Calculated properties

According to HSE06, D022 VAl3 (space group I4/mmm, No. 139) has a volume of the conventional unit cell of 115.0 Å³, a number of atoms in the cell of 8 and a volume per atom of 14.37 Å³.

According to r²SCAN, NaSr2O6I (space group Fm-3m, No. 225) has a volume of the conventional unit cell (Z = 4) of 532.8 Å³.

At the SevenNet-0 (machine-learned potential) level, NbMo2Al8 (space group C2/m, No. 12) shows a volume of the conventional unit cell of 341.5 Å³ and a number of atoms in the cell of 22.

At the r²SCAN level, K2Cr2TiS6 (space group C2/m, No. 12) shows a volume of the conventional unit cell of 479.2 Å³ and a number of atoms in the cell of 22.

At the PBEsol level, La6Ru2Zn (space group C2/m, No. 12) shows a volume of the conventional unit cell of 474.5 Å³ and a number of atoms in the cell of 18.

At the SevenNet-0 (machine-learned potential) level, δ′-NbN shows a volume of the conventional unit cell (Z = 2) of 44.49 Å³ and a volume per atom of 11.12 Å³.

According to rVV10, Cu2SbPS8 (space group C2, No. 5) has a volume of the conventional unit cell of 594.4 Å³ and a number of atoms in the cell of 24.

At the r²SCAN level, Hf2ZrCP (space group R3m, No. 160) shows a volume of the conventional unit cell (hexagonal axes, 15 atoms) of 258.2 Å³.

According to r2SCAN+SOC, GeScBiTe4 (space group I-4m2, No. 119) has a volume of the conventional unit cell of 446.9 Å³ and a number of atoms in the cell of 14.

According to r²SCAN, TiIrH (space group P4/mmm) has a volume of the conventional unit cell (3 atoms) of 31.74 Å³ and a volume per atom of 10.58 Å³.

At the r²SCAN level, Th2TlC2Te2 (space group C2/m) shows a volume of the conventional unit cell of 370.9 Å³, a number of formula units Z of 2 and a volume per atom of 26.49 Å³.

According to r²SCAN, Nb (space group Fm-3m) has a volume of the conventional unit cell (4 atoms) of 74.72 Å³.

At the PW91 level, zinc blende GaSb shows a volume of the conventional unit cell of 238.6 Å³ and a number of formula units Z of 4.

At the r2SCAN+D3(BJ)-ATM level, RuCu3 (space group I4/mmm, No. 139) shows a volume of the conventional unit cell (Z = 2) of 96.27 Å³.

According to r²SCAN, Dy4Ge3S12 (space group R3c, No. 161) has a volume of the conventional unit cell (hexagonal axes, 114 atoms) of 2454 Å³.

At the HSE06 level, W2Se5O (space group I4/mmm, No. 139) shows a volume of the conventional unit cell (16 atoms) of 414.2 Å³.